Within r²SCAN+rVV10, amorphous Si65Al13Y13B9 oxide (remark: a learned potential made the glass) is found to have a specific heat capacity in the harmonic approximation at 500 K of 0.879 J/g·K and a specific heat capacity in the harmonic approximation at 600 K of 0.934 J/g·K. non-crystalline Zr–Ca–Ti–P (51 at.% Zr, 28 at.% Ca, 16 at.% Ti and 5 at.% P) was studied in r²SCAN (remark: a learned potential made the glass; the alloy has partly unmixed), where its specific heat capacity in the harmonic approximation at 100 K equals 0.262 J/g·K, its specific heat capacity in the harmonic approximation at 150 K equals 0.314 J/g·K, its specific heat capacity in the harmonic approximation at 200 K equals 0.337 J/g·K, its specific heat capacity in the harmonic approximation at 250 K equals 0.349 J/g·K, its specific heat capacity in the harmonic approximation at 300 K equals 0.356 J/g·K and its specific heat capacity in the harmonic approximation at 400 K equals 0.363 J/g·K.